Simulation summary

compound & symmetry & system & functional & remark & result \\
\hline
VWN$_{2}$ & P$\bar{6}$2m, No. 189 & - & DFT-LDA & - & ΔH$_{f}$ -1.16 eV per atom \\
amorphous Hf61La23Si16 oxide & - & - & r2SCAN meta-GGA & a learned potential made the glass & static dielectric constant ε$_{0}$ 17.265 \\
Ca2VO3 & P-3m1 & (10-12) surface & r2SCAN meta-GGA & - & VBM depth below vacuum 1.54 eV \\
Zr$_{4}$PtAu$_{3}$ & Cm, No. 8 & - & r2SCAN meta-GGA & - & ΔH$_{f}$ -0.73 eV per atom \\
Y$_{3}$Ag$_{3}$TiSe$_{8}$ & R$\bar{3}$m, No. 166 & - & r2SCAN+rVV10 & - & formation energy relative to the convex hull 77 meV atom⁻¹; cohesive energy of the solid 4.60 eV per atom; crystal density 5.73 g/cm3 \\
C$_{15}$H$_{14}$BrNO$_{2}$ & P$\bar{1}$, No. 2 & - & r2SCAN+rVV10 & - & m*$_{DOS}$ (electrons) 2.2 m0; 300 K effective density of conduction-band states N$_{C}$ 8.1e+19 per cm³; energy separation to the next conduction band 0.09 eV; m$_{h}$* 6.0 m0; effective hole mass for density of states calculations 5.2 m0; hole effective density of states (Nv) at 300 K 2.9e+20 per cm³ \\
Rb$_{2}$PbCdCl$_{6}$ & Fm$\bar{3}$m, No. 225 & - & r2SCAN+rVV10 & - & VBM-referenced center of mass of the occupied Cd 4d partial DOS -7.46 eV; number of electrons in occupied 3p states per Cl atom 5.7; VBM-referenced center of mass of the occupied Cl 3p partial DOS -2.20 eV \\
BaCu2SnGe & P4/nmm & - & r2SCAN meta-GGA & - & reflectivity at 450 nm 40 %; reflectivity at 550 nm 43 %; reflectivity at 633 nm 52 %; reflectivity at 650 nm 53 % \\
YOI & Pmmn, No. 59 & - & rVV10 & - & lowest optical phonon frequency at Γ (imaginary shown as negative) 10.11 cm-1 \\
Ba$_{2}$Sr$_{4}$N$_{3}$H$_{3}$ & C2/m, No. 12 & - & DFT-LDA & - & calculated minimum direct energy gap 1.720 eV \\
BaCa2P2 & P-3m1 & - & r2SCAN+rVV10 & - & nearest-neighbour bond length d(Ca–P) 2.86 Å; nearest-neighbour bond length d(Ba–P) 3.40 Å \\
ordered In$_{0.5}$Al$_{0.5}$As & R3m, No. 160 & Va$_{Al}$ defect, in the growth that favours it most & r2SCAN+rVV10 with HSE06 band edges & further charges may be stable & energy of formation for net charge +1 with the electron chemical potential at the VBM 1.99 eV; energy of formation for net charge 0 with the electron chemical potential at the VBM 2.46 eV; energy of formation for net charge -1 with the electron chemical potential at the VBM 3.21 eV; energy of formation for net charge -3 with the electron chemical potential at the VBM 4.66 eV \\